Zn₄CdTe₄Se [Imm2, no. 44], Te vacancy (VTe), Wyckoff position 4d (0, 0.1, 0.28), growth conditions most favorable for the defect by r²SCAN+rVV10 with HSE06 band edges → defect formation energy at the valence band maximum (q = +2) 0.61 eV, defect formation energy at the valence band maximum (q = +1) 1.71 eV, defect formation energy at the valence band maximum (q = 0) 2.06 eV, defect formation energy at the valence band maximum (q = -1) 3.88 eV, defect formation energy at the valence band maximum (q = -2) 5.25 eV
2H-ZnS, P substituting for S (PS), in the growth regime where the defect forms most readily by r²SCAN with HSE06 band edges → defect formation energy at the valence band maximum (q = +3) 1.72 eV, defect formation energy at the valence band maximum (q = +2) 0.99 eV, defect formation energy at the valence band maximum (q = +1) 1.09 eV, defect formation energy at the valence band maximum (q = 0) 1.35 eV, defect formation energy at the valence band maximum (q = -1) 2.30 eV
ordered Cd₀.₂Zn₀.₈Se [I-4m2, no. 119], native Zn interstitial (Znᵢ), in the growth regime where the defect forms most readily by r²SCAN with HSE06 band edges (remark: further charges may be stable) → defect formation energy at the valence band maximum (q = +2) -0.74 eV, defect formation energy at the valence band maximum (q = +1) 1.11 eV, defect formation energy at the valence band maximum (q = 0) 2.81 eV
Be₂Ge₂AsP₃ [C2, no. 5], Al substituting for Be (AlBe), in the growth regime where the defect forms most readily by r²SCAN with HSE06 band edges → defect formation energy at the valence band maximum (q = +1) -0.18 eV, defect formation energy at the valence band maximum (q = 0) 1.25 eV
orthorhombic BiSbSe₃, Se vacancy (VSe), Wyckoff position 4c at (0.21, 0.25, 0.3), growth conditions giving the defect its lowest formation energy by r²SCAN+rVV10 with HSE06 band edges (remark: further charges may be stable) → defect formation energy at the valence band maximum (q = +2) -0.89 eV, defect formation energy at the valence band maximum (q = 0) 1.19 eV
WYN₃ [P2₁/m, no. 11], N-on-W antisite (NW), equilibrated with the crystal's decomposition phases by r²SCAN with HSE06 band edges → defect formation energy at the valence band maximum (q = +3) 5.54 eV, defect formation energy at the valence band maximum (q = +2) 6.72 eV, defect formation energy at the valence band maximum (q = +1) 7.63 eV, defect formation energy at the valence band maximum (q = 0) 8.58 eV, defect formation energy at the valence band maximum (q = -1) 9.47 eV
GaInCu₂Te₂Se₂ [C2, no. 5], N substituting for Te (NTe), in the growth regime where the defect forms most readily by r²SCAN+rVV10 with HSE06 band edges → defect formation energy at the valence band maximum (q = 0) 2.57 eV, defect formation energy at the valence band maximum (q = -1) 2.60 eV
α-CaSiN₂, Si-on-N antisite (SiN), Wyckoff position 8c at (0.15, 0.72, 0.04), growth conditions giving the defect its lowest formation energy by r²SCAN with HSE06 band edges (remark: further charges may be stable) → defect formation energy at the valence band maximum (q = +2) 1.19 eV, defect formation energy at the valence band maximum (q = +1) 2.59 eV, defect formation energy at the valence band maximum (q = 0) 4.26 eV, defect formation energy at the valence band maximum (q = -1) 6.67 eV
InAsS4 [I-4], As vacancy, in the growth that favours it most by r²SCAN+rVV10 with HSE06 band edges (remark: further charges may be stable) → defect formation energy at the valence band maximum (q = +2) 0.13 eV, defect formation energy at the valence band maximum (q = +1) 0.06 eV, defect formation energy at the valence band maximum (q = 0) 1.74 eV, defect formation energy at the valence band maximum (q = -1) 3.15 eV, defect formation energy at the valence band maximum (q = -2) 5.85 eV, defect formation energy at the valence band maximum (q = -3) 8.07 eV
IrSbP [P2₁/c, no. 14], P vacancy (VP), in the growth regime where the defect forms most readily by r²SCAN with HSE06 band edges (remark: further charges may be stable) → defect formation energy at the valence band maximum (q = 0) 2.63 eV, defect formation energy at the valence band maximum (q = -1) 2.73 eV
YBiP₂O₈ [I-4m2, no. 119], native Bi interstitial (Biᵢ), in the growth regime where the defect forms most readily by r²SCAN with HSE06 band edges (remark: further charges may be stable) → defect formation energy at the valence band maximum (q = +3) -2.40 eV, defect formation energy at the valence band maximum (q = +1) 3.70 eV, defect formation energy at the valence band maximum (q = 0) 7.67 eV, defect formation energy at the valence band maximum (q = -1) 11.74 eV, defect formation energy at the valence band maximum (q = -2) 16.81 eV
PtSi3As2 [P1], As vacancy, site 1a at 0.94 0.56 0.59, in the growth that favours it most by r²SCAN with HSE06 band edges (remark: further charges may be stable) → defect formation energy at the valence band maximum (q = 0) 2.52 eV, defect formation energy at the valence band maximum (q = -1) 2.93 eV